DFT results

LDA predicts that ZnPbSn2P3Sb (P1, no. 1) has a conventional cell volume (Z = 1) of 206.9 Å³.

PET-OMAD-S (machine-learned potential) gives Pd6TeS5 (R32) a conventional cell volume (hexagonal axes) of 599.5 Å³, a number of formula units Z of 3 and a volume per atom of 16.65 Å³.

PBEsol gives NbZr2CGe2 (I-4m2, no. 119) a conventional cell volume of 262.5 Å³ and a number of formula units Z of 2.

r2SCAN gives Hf5S8 (R-3m, no. 166) a conventional cell volume (hexagonal axes, 39 atoms) of 794.4 Å³.

LDA gives Tl2SnHg2Te4 (C2/m, no. 12) a conventional cell volume (Z = 2) of 553.2 Å³.

WC predicts that Mn3Pt (Pm-3n, no. 223) (remark: not the ground state) has a conventional cell volume of 95.23 Å³ and a number of atoms in the cell of 8.

r2SCAN predicts that LiCuFe2TeS3 (P2221) has a conventional cell volume of 330.7 Å³ and a number of atoms in the cell of 16.

GFN1-xTB (tight binding) predicts that Ga4Al2P5As (Cm, no. 8) has a conventional cell volume (24 atoms) of 532.8 Å³ and a volume per atom of 22.20 Å³.